{"compound": "Rh6Zn5P", "space_group": "Immm", "method": "r²SCAN", "density of states at the Fermi level [per eV per atom]": 0.29}
{"compound": "LaFeSi2", "space_group": "Pnma", "method": "r²SCAN", "density of states at the Fermi level [per eV per atom]": 0.48}
{"compound": "YSc2Zn3", "space_group": "P4/mmm", "method": "r²SCAN", "density of states at the Fermi level [per eV per atom]": 0.84}
{"compound": "K2Cr3As3", "space_group": "Amm2", "method": "r²SCAN", "density of states at the Fermi level [per eV per atom]": 0.21}